Task: estimate the DFT-r2SCAN result for BaMg3Pt2 (C2/m).
Answer: partial DOS of Ba 5d states at EF per eV and Ba atom 0.45 and partial DOS of Pt 5d states at EF per eV and Pt atom 0.14

Q: What does DFT-r2SCAN give for Y2Ag7Al3 (P2/m)?
A: The partial DOS of Y 4d states at EF per eV and Y atom is 0.87, the partial DOS of Ag 4d states at EF per eV and Ag atom is 0.052 and the partial DOS of Al 3p states at EF per eV and Al atom is 0.41.

Task: estimate the DFT-r2SCAN result for MgPd14As (No. 38).
Answer: partial DOS of Pd 4d states at EF per eV and Pd atom 1.12, partial DOS of As 4s states at EF per eV and As atom 0.088 and partial DOS of As 4p states at EF per eV and As atom 0.29

Task: estimate the DFT-r2SCAN result for ScHfZr2As4 (P2/m).
Answer: partial DOS of Sc 3d states at EF per eV and Sc atom 0.38, partial DOS of Hf 5d states at EF per eV and Hf atom 0.57, partial DOS of Zr 4d states at EF per eV and Zr atom 0.92, partial DOS of As 4s states at EF per eV and As atom 0.008 and partial DOS of As 4p states at EF per eV and As atom 0.11

Q: What does DFT-r2SCAN give for MnRu6Si5 (No. 65)?
A: The partial DOS of Mn 3d states at EF per eV and Mn atom is 0.48, the partial DOS of Ru 4d states at EF per eV and Ru atom is 0.26 and the partial DOS of Si 3p states at EF per eV and Si atom is 0.077.

Q: What does DFT-r2SCAN give for Y6ZnSn2 (No. 189)?
A: The partial DOS of Y 4d states at EF per eV and Y atom is 0.66, the partial DOS of Zn 3d states at EF per eV and Zn atom is 0.012, the partial DOS of Sn 5s states at EF per eV and Sn atom is 0.006 and the partial DOS of Sn 5p states at EF per eV and Sn atom is 0.12.

Task: estimate the DFT-r2SCAN result for Rb3CdSn4 (No. 59).
Answer: partial DOS of Cd 4d states at EF per eV and Cd atom 0.004, partial DOS of Sn 5s states at EF per eV and Sn atom 0.029 and partial DOS of Sn 5p states at EF per eV and Sn atom 0.41

Q: What does DFT-r2SCAN give for Ba8AuZn2 (No. 12)?
A: The partial DOS of Ba 5d states at EF per eV and Ba atom is 0.87, the partial DOS of Au 5d states at EF per eV and Au atom is 0.025 and the partial DOS of Zn 3d states at EF per eV and Zn atom is 0.004.

Q: What does DFT-r2SCAN give for Sr3Ir2O7 (I4/mmm)?
A: The partial DOS of Sr 4d states at EF per eV and Sr atom is 0.054, the partial DOS of Ir 5d states at EF per eV and Ir atom is 1.21 and the partial DOS of O 2p states at EF per eV and O atom is 0.22.

Task: estimate the DFT-r2SCAN result for PdPtCu2 (P4/mmm).
Answer: partial DOS of Pd 4d states at EF per eV and Pd atom 0.66, partial DOS of Pt 5d states at EF per eV and Pt atom 1.05 and partial DOS of Cu 3d states at EF per eV and Cu atom 0.56

Q: What does DFT-r2SCAN give for ScCu2Zn (No. 194)?
A: The partial DOS of Sc 3d states at EF per eV and Sc atom is 1.11, the partial DOS of Cu 3d states at EF per eV and Cu atom is 0.073 and the partial DOS of Zn 3d states at EF per eV and Zn atom is 0.012.

Q: What does DFT-r2SCAN give for La2Ir5Ga4 (No. 69)?
A: The partial DOS of La 5d states at EF per eV and La atom is 0.44, the partial DOS of La 4f states at EF per eV and La atom is 0.051, the partial DOS of Ir 5d states at EF per eV and Ir atom is 0.42, the partial DOS of Ga 4s states at EF per eV and Ga atom is 0.038 and the partial DOS of Ga 4p states at EF per eV and Ga atom is 0.23.